Within r2SCAN, Al2O3 with an IrSb overlayer (remark: a learned potential made the glass; this method failed a lab check: effective work function on HfO₂) is found to have an EWF of 4.62 eV.
ZrO2 with an AgY overlayer was studied in r2SCAN (remark: a learned potential made the glass; this method failed a lab check: effective work function on HfO₂), where its EWF equals 3.61 eV.
Within r2SCAN, HfO2 with an IrOs overlayer (remark: a learned potential made the glass; this method failed a lab check: effective work function on HfO₂) is found to have an EWF of 4.50 eV.
Within r2SCAN, Al2O3 with a crystalline Ag overlayer, with 2 O/nm² at the interface (remark: a learned potential made the glass; this method failed its lab check) is found to have an EWF of 5.277 eV.
Within r2SCAN, HfO2 with a Tc3Ru overlayer (remark: a learned potential made the glass; this method failed a lab check: effective work function on HfO₂) is found to have an EWF of 4.168 eV.
ZrO2 with a crystalline ZrAlN2 overlayer was studied in r2SCAN (remark: a learned potential made the glass; this method failed its lab check), where its EWF equals 3.529 eV.
ZrO2 with a Ru3Y overlayer was studied in r2SCAN (remark: a learned potential made the glass; this method failed a lab check: effective work function on HfO₂), where its EWF equals 3.79 eV.
Within r2SCAN, Al2O3 with a crystalline Zr3NbC4 overlayer, with 4.5 O/nm² at the interface (remark: a learned potential made the glass; this method failed its lab check) is found to have an EWF of 3.726 eV.
Ag on amorphous Al2O3 was studied in r2SCAN (remark: a learned potential made the glass; this method failed a lab check: effective work function on HfO₂), where its EWF equals 4.103 eV.
Within r2SCAN, HfO2 with a Mo3Ru overlayer (remark: a learned potential made the glass; this method failed a lab check: effective work function on HfO₂) is found to have an EWF of 3.89 eV.
Within r2SCAN, HfO2 with a largely disordered LuRu overlayer, with 2 O/nm² at the interface (remark: a learned potential made the glass; this method failed its lab check) is found to have an EWF of 3.731 eV.
Within r2SCAN, Al2O3 with a crystalline PtRu overlayer, with 2 O/nm² at the interface (remark: a learned potential made the glass; this method failed its lab check) is found to have an EWF of 5.398 eV.
Within r2SCAN, crystalline Ta3HfC4 on amorphous ZrO2 with 4.5 O/nm² between them (remark: a learned potential made the glass; this method failed its lab check) is found to have an EWF of 3.711 eV.
HfO2 with a crystalline Ti3ZrN4 overlayer, with 4.5 O/nm² at the interface was studied in r2SCAN (remark: a learned potential made the glass; this method failed its lab check), where its EWF equals 4.738 eV.
Within r2SCAN, ZrO2 with a crystalline Ni3Pt overlayer, with 7 O/nm² at the interface (remark: a learned potential made the glass; this method failed its lab check) is found to have an EWF of 5.732 eV.
HfO2 with a Be3Mg overlayer was studied in r2SCAN (remark: a learned potential made the glass; this method failed a lab check: effective work function on HfO₂), where its EWF equals 3.322 eV.